Simulation summary

- Al2Ag2SeS3 (No. 5), missing Se atom: DFT-HSE06 transition level above valence band (+2/0) 1.13 eV, transition level below conduction band (+2/0) 1.78 eV, transition level above valence band (0/-1) 2.32 eV, transition level below conduction band (0/-1) 0.60 eV, transition level above valence band (-1/-2) 2.91 eV, transition level below conduction band (-1/-2) 0.00 eV
- Ca2HfZrSb4 (P2/m), Bi substituting for Sb (next to 3 Ca, 1 Hf and 2 Zr), 1 in 16: optB88-vdW (remark: doubtful: it includes the strain energy of another functional's geometry) substitution energy 0.6 eV
- scandium titanium oxide (Sc2TiO5) (No. 36): r2SCANh theoretical least direct gap 4.72 eV, density 3.65 g/cm³, energy above competing phases -5 meV/atom
- lead(IV) fluoride (No. 15): DFT (LDA) theoretical band gap 0.9 eV
- C14H14BrF3O2 (No. 2): DFT-HSE06 theoretical band gap 4.8 eV
- Cd2Ge2AsP3 (No. 5), p-type transport: HSE06 with spin–orbit coupling highest power factor over relaxation time (300 K) 9.5 ×10¹⁰ W/(m K² s), highest power factor over relaxation time (600 K) 33 ×10¹⁰ W/(m K² s), highest power factor over relaxation time (900 K) 57 ×10¹⁰ W/(m K² s)
- intermetallic TiIr (No. 63): DFT-r2SCAN interband ε2 (0.5 eV) 29, interband ε2 (0.75 eV) 31, interband ε2 (1 eV) 33, interband ε2 (1.25 eV) 32, interband ε2 (1.5 eV) 38, interband ε2 (2 eV) 29
- intermetallic Sc5RuAg4 (No. 123): DFT-PBEsol bulk modulus 102 GPa
- intermetallic CaNiSn2 (No. 63): DFT-r2SCAN elastic constant (C44) 22.6 GPa, elastic constant (C55) 58.7 GPa, elastic constant (C66) 31.0 GPa
- Cd2Al10Ag3Au9Sr6 (No. 3), close pair: PET-MAD-S 1.6 (machine-learned potential) interaction energy of the pair (negative for attraction) 0.037 eV
- TlH3S2 (No. 2): r2SCAN+rVV10 elastic constant (C11) 18.8 GPa, elastic constant (C12) 6.3 GPa, elastic constant (C13) 12.4 GPa, elastic constant (C22) 13.7 GPa, elastic constant (C23) 6.4 GPa, elastic constant (C33) 17.4 GPa
- Cu2(CH4N2S)(CN)2 (No. 4): DFT-r2SCAN field gradient Vzz (S) 20.5 ×10²¹ V/m², field gradient's asymmetry (S) 0.23, quadrupole coupling size (S) 34.4 MHz, highest NQR line (S) 17.4 MHz
- potassium magnesium tin bromide (K2MgSnBr6) (No. 14): r2SCAN+rVV10 energy above hull 27 meV/atom, cohesive energy 3.15 eV/atom, density 3.74 g/cm³, formation energy with spin-orbit coupling -1.542 eV/atom
- intermetallic HfTiRh6 (No. 123), +1.2% biaxial strain in the (001) plane: PBEsol+DMFT largest lasting moment of a d shell in the paramagnet 0.080 μB, largest instantaneous moment of a d shell 1.553 μB, mass enhancement of the quasiparticles 1.138
- MgSi2B12 (No. 62): DFT-r2SCAN shear modulus 150 GPa, Young's modulus 348 GPa, Poisson ratio 0.16, density 2.48 g/cm³, hydrostatic bulk modulus 172 GPa, universal anisotropy index 0.18
- zirconium titanium silicide (Zr3Ti2Si3) (No. 193): PBEsol+DMFT at 600 K with a fixed double counting magnetic ions' share of the states at the poorer edge of the gap by DMFT, taken as 0 if there is no gap or a wide band sets it 0.00 %